| compound | symmetry | case | method | remark | defect formation energy E^f for a mid-gap Fermi level [eV] |
|---|---|---|---|---|---|
| orthorhombic scandium tungstate | - | missing O atom (v$_{\mathrm{O}}$), defect on 8d at 0.24, 0.32, 0.49, under the growth conditions where it forms most easily | r2SCAN with HSE06 band edges | - | 1.41 |
| Sr7Zr(BO3)6 | R-3 | B vacancy, in the growth that favours it most | r2SCAN with HSE06 band edges | - | 2.66 |
| ZnP$_2$S$_6$ | No. 15 | Dy-for-Zn substitution (Dy$_{\mathrm{Zn}}$), in the growth regime where the defect forms most readily | r2SCAN with HSE06 band edges | - | 1.78 |
| Ag$_2$BeSnSe$_4$ | No. 121 | Al-for-Be substitution (Al$_{\mathrm{Be}}$), in the growth regime where the defect forms most readily | r2SCAN+rVV10 with HSE06 band edges | further charges may be stable | 0.15 |
| orthorhombic zinc tantalate | - | missing Ta atom (v$_{\mathrm{Ta}}$), Wyckoff position 4c at (0, 0.78, 0.25), growth conditions giving the defect its lowest formation energy | r2SCAN with HSE06 band edges | - | 4.19 |
| CaSi(BO$_3$)$_2$ | No. 148 | antisite Si on the B sublattice (Si$_{\mathrm{B}}$), in the growth regime where the defect forms most readily | r2SCAN with HSE06 band edges | - | 1.06 |
| K2(OH)Br | P21/m | K vacancy, site 2e at 0.2 0.25 0.38, in the growth that favours it most | r2SCAN with HSE06 band edges | further charges may be stable | 0.97 |
| Li$_2$SrGeS$_4$ | No. 121 | antisite Sr on the Li sublattice (Sr$_{\mathrm{Li}}$), in the growth regime where the defect forms most readily | r2SCAN with HSE06 band edges | - | 1.21 |
| Ruddlesden-Popper Ba$_2$ZrO$_4$ | No. 139 | N-for-O substitution (N$_{\mathrm{O}}$), Wyckoff position 4c at (0, 0.5, 0), growth conditions giving the defect its lowest formation energy | r2SCAN with HSE06 band edges | further charges may be stable | 1.34 |
| BaB$_2$Se$_6$ | No. 64 | F-for-Se substitution (F$_{\mathrm{Se}}$), Wyckoff position 16g (0.21, 0.19, 0.59), chemical potential limit giving the lowest defect formation energy | r2SCAN with HSE06 band edges | - | 1.05 |
| BaInGaF$_6$ | No. 156 | Sn-for-In substitution (Sn$_{\mathrm{In}}$), in the growth regime where the defect forms most readily | r2SCAN with HSE06 band edges | further charges may be stable | 1.11 |
| chalcopyrite CdSiAs2 | I-42d | Si vacancy, in the growth that favours it most | r2SCAN with HSE06 band edges | further charges may be stable | 1.83 |
| α-aluminium oxide | - | Be-for-Al substitution (Be$_{\mathrm{Al}}$), in the growth regime where the defect forms most readily | r2SCAN with HSE06 band edges | - | 0.34 |
| PtSi$_3$P$_2$ | No. 1 | C-for-P substitution (C$_{\mathrm{P}}$), 1a site at x = 0.94, y = 0.56, z = 0.6, growth conditions giving the lowest defect formation energy | r2SCAN with HSE06 band edges | - | 1.77 |
| ordered Hf$_{0.75}$Zr$_{0.25}$S$_2$ | No. 166 | Cl-for-S substitution (Cl$_{\mathrm{S}}$), Wyckoff position 6c at (0, 0, 0.25), growth conditions giving the defect its lowest formation energy | r2SCAN+rVV10 with HSE06 band edges | - | -0.38 |
| 15R-SiC | R3m | C on Si's site, site 3a at 0 0 0.27, in the growth that favours it most | r2SCAN with HSE06 band edges | - | 3.29 |